Computed values

Task: estimate the r²SCAN result for PdNi2Co3 in C2/m, monoclinic.
Answer: E_hull 63 meV/atom, cohesive energy Ec 4.56 eV atom⁻¹, total density of states (TDOS) at EF 0.84 per eV per atom, γ_bare 11.82 mJ/(mol K²) and D_calc 9.67 g cm⁻³